First-principles data

[r²SCAN+U] Cs2NpB2O7 (C2/c): magnetic moment at the Np site = 0.85 μ_B
[r2SCAN meta-GGA] SrCaNi4Si2 (P-6m2): magnitude of e²qQ/h at the Ca site = 3.74 MHz, highest pure quadrupole resonance frequency of calcium = 0.802 MHz, EFG tensor eigenvalue Vzz for Si = 5.64 ×10²¹ V/m², silicon electric field gradient (EFG) asymmetry parameter = 0.00
[r²SCAN+SOC] Cu2BeGeTe4 (I-4), holes (remark: The undoped crystal's own electrons and holes change the coefficient by 10 μV/K or more up to 10¹⁹ per cm³ at 300 K, up to 10²⁰ at 600 K and up to 10²⁰ at 900 K, and the second set's often at heavier doping and lower temperature too. Those values, of which some even have their sign reversed, hang on the gap, and on giving electrons and holes the same relaxation time. r2SCAN usually makes a gap too narrow. HSE06 gives these bands a gap of 0.52 eV): Seebeck coefficient at 600 K and a carrier concentration of 1e+18 cm⁻³ = -22 μV/K, Seebeck coefficient at 600 K and a carrier concentration of 1e+19 cm⁻³ = 33 μV/K, Seebeck coefficient at 600 K and a carrier concentration of 1e+20 cm⁻³ = 144 μV/K, Seebeck coefficient at 600 K and a carrier concentration of 1e+21 cm⁻³ = 65 μV/K
[r²SCAN+rVV10] W(PO4)2 (P-3m1): binding energy per atom relative to free atoms (SOC included) = 5.69 eV per atom
[r2SCAN meta-GGA] Ba5Au4In (P4/mmm): V/N = 33 Å³/atom
[r2SCAN meta-GGA] VAu3 (P6_3/mmc), (0001) face, 9.2 Å film (remark: not the ground state): E_surf = 1.0 J/m2
[SCAN] TaRh7 (Fm-3m): V/N = 14 Å³/atom
[DFT (PBEsol)] Cr2TiTe2Se2 (Cm), -1% uniaxial strain along [100]: lattice parameter a = 13.48 Å, unit-cell parameter b = 3.715 Å, c-axis lattice parameter = 6.660 Å, crystallographic density Dx = 6.431 g/cc, mean nearest-neighbour distance = 2.564 Å, shortest Ti–X distance (X in the first shell) = 2.546 Å
[r2SCAN meta-GGA] Sr2Ag4GaSn3 (P-4m2): V/N = 25 Å³/atom
[r²SCAN+SOC] Pd2GeO6 (C2/m): S (undoped, highest-σ direction, 900 K) = -518 μV/K, Seebeck coefficient α without doping (second most conductive axis, T = 900 K) = -491 μV/K, thermoelectric power of the undoped crystal along its least conducting principal axis at 900 K = -617 μV/K
[r²SCAN with HSE06 band edges] Hf3SnO8 (P2), Al on Sn's site: no-phonon line energy for electron trapping by the defect in charge state 0 = 4.06 eV, Franck–Condon shift for electron capture at charge 0 = 1.44 eV, average phonon energy for electron capture in charge state 0 = 51 meV, lower-bound Huang-Rhys factor for capture of an electron by the defect with charge 0 = 28.4, classical barrier for nonradiative electron capture in the 0 charge state = 1.18 eV, PL peak position for radiative electron capture by the 0 charge state = 2.61 eV
[r2SCAN meta-GGA] grandidierite (MgAl3SiO6(BO3)): V/N = 11 Å³/atom